DFT results

At the DFT (r2SCAN) level, Fe6CoGe (P4/mmm) (remark: metallic, and in good metals electrons carry most of the heat) shows an electronic thermal conductivity by Wiedemann Franz at 300 K (PBEsol) of 67 W/(m K), a bulk over shear modulus of 2.38, a longitudinal sound speed of 5.56 km/s, a transverse sound speed of 2.88 km/s, a mean sound speed of 3.23 km/s, a Debye temperature of 421 K and a minimum lattice thermal conductivity of 1.2 W/(m K). At the r2SCAN+U level, Cl<sub>5</sub>LiU (C2/c) shows a sizes of spin moments (with spin-orbit coupling, U) of 1.77 μB and a net spin moment (with spin-orbit coupling) of 1.90 μB per formula unit. At the r2SCAN+rVV10 level, Pm-3m YPd3(110) on P-4m2 InGaP2(100) [zincblende (110)] (remark: this method failed a lab check: work of separation) shows a work of separation of 2.55 J/m². According to DFT (r2SCAN), gadolinium tetraboride (P4/mbm) has a unscreened plasma energy of free electrons of 2.82 eV, a least unscreened plasma energy over polarisations of 2.21 eV, a lowest plasmon of 18.70 eV, a sunlight absorbed by an opaque piece of 52 %, a daylight through a 10 nm film of 46 % and a width of hyperbolic range of 0.00 eV.